First-principles data

r2SCAN with spin–orbit coupling predicts that AlGaNi2Fe2Mn2 (space group P-4m2, tetragonal) has a κ (magnetic hardness) of 0.38, a theoretical (BH)_max of 98 kJ/m³ and a μ₀M_spin of 0.77 T.
r2SCAN with spin–orbit coupling gives Rh3MnNb2 (space group Cmmm, orthorhombic) a κ (magnetic hardness) of 1.66, a theoretical (BH)_max of 14 kJ/m³ and a μ₀M_spin of 0.27 T.